Simulation summary

## Au<sub>8</sub>Sn intermetallic in I4/mmm, no. 139
GGA-PBEsol results
cell volume V: 316.6 Å³
number of formula units Z: 2

## TbOI in P4/nmm, no. 129
r2SCAN+rVV10 results
cell volume V (Z = 2): 141.9 Å³